DFT results

compound & space group & system & theory & computed minimum direct energy gap [eV] & measured \\
\hline
calcium selenide (CaSe) & Fm$\bar{3}$m & at the lattice parameters of PbSe & DFT-PBEsol & 2.725 & unstrained CaSe (NaCl type, Fm-3m): smallest direct gap = 4.9 eV (single crystal, 2 K, direct gap at X point) \\
AlGa$_2$InO$_6$ & Cm & - & HSE06@PBE & 4.118 & - \\
BAlN$_2$ & R$\bar{3}$m & - & LDA (VWN) & 3.448 & - \\
brizziite (sodium antimonate) & - & - & HSE06@PBE & 4.700 & band gap = 3.6 eV (ilmenite) \\